## AgC2N3 (silver dicyanamide) in Pnma, ε_[001] = -1%, uniaxial
r2SCAN meta-GGA results
longest distance from C to its first shell of neighbours: 1.288 Å
mean transverse strain: 0.374 %